Simulation summary

Formula, Space group, Method, Result
hexagonal VB2, P6_3/mmc, r2SCAN+rVV10, volume of the conventional unit cell (Z = 4) 99.00 Å³
trigonal CdZn5Te6, P3m1, DFT-r2SCAN, conventional cell volume 355.6 Å³; number of formula units Z 1
monoclinic CrRuTe3, Pm, r2SCAN+rVV10, unit cell volume 1854 Å³; number of atoms in the cell 80
RuCo3NiSi10, Imm2, MACE-MPA-0 (machine-learned potential), unit cell volume 404.7 Å³; number of formula units Z 2
orthorhombic AgZn2AlTe4, Pmn2_1, DFT-r2SCAN, unit-cell volume (Z = 2) 474.6 Å³; volume per atom 29.66 Å³
cubic perovskite RbTaO3, -, DFT-PBEsol, unit-cell volume (Z = 1) 65.10 Å³; volume per atom 13.02 Å³
InAlTe2, R3m, r2SCAN+SOC, "unit cell volume (hexagonal axes, 12 atoms) 344.3 Å³"
rhombohedral In2S3, R3m, DFT-r2SCAN, "unit cell volume (hexagonal axes, Z = 3) 371.7 Å³; volume per atom 24.78 Å³"
La6CSb2, Fm-3m, r2SCAN+D3(BJ), unit-cell volume (Z = 4) 1027 Å³
tetragonal HgCdZn6Se8, P-42m, PET-OMat-S (machine-learned potential), unit-cell volume 403.2 Å³; number of formula units Z 1
L12 Zr3Al, -, vdW-DF-cx, unit cell volume 81.64 Å³; number of atoms in the cell 4
monoclinic C2F4, P2_1/c, optB86b-vdW, unit-cell volume 151.8 Å³; number of formula units Z 2
hexagonal ScP, P-6m2, DFT-r2SCAN, cell volume (Z = 1) 39.27 Å³
rhombohedral BaSn4(PO4)6, R-3, DFT-r2SCAN, unit cell volume (hexagonal axes) 1425 Å³; number of atoms in the cell 105
triclinic C12H4N2Se2, P-1, rVV10, volume of the conventional unit cell (Z = 2) 508.2 Å³
rock-salt ScSe, Fm-3m, DFT-HSE06, unit-cell volume 160.8 Å³; number of atoms in the cell 8
monoclinic CuHg(SeO3)2, P2_1/c, r2SCAN+U, volume of the unit cell 592.4 Å³; number of formula units Z 4
trigonal CaAl2Ga2, P-3m1, DFT-r2SCAN, conventional cell volume 111.8 Å³; number of atoms in the cell 5; volume per atom 22.35 Å³
monoclinic K2NpCl7, C2/c, r2SCAN+U, unit-cell volume (40 atoms) 1274 Å³
CaAl3Zn, I4mm, SevenNet-0 (machine-learned potential), volume of the conventional unit cell (10 atoms) 203.0 Å³
WRu3, P4/mmm, r2SCAN+SOC, cell volume 56.65 Å³; number of atoms in the cell 4; volume per atom 14.16 Å³
monoclinic Ag2In2TeS3, C2, DFT-r2SCAN, conventional cell volume 427.2 Å³; number of formula units Z 2; volume per atom 26.70 Å³
PbCdSn2Se4, P-1, PET-MAD-S 1.6 (machine-learned potential), unit cell volume 428.1 Å³; number of formula units Z 2
tetragonal CdAl2O4, P-42m, WC, cell volume V (7 atoms) 92.07 Å³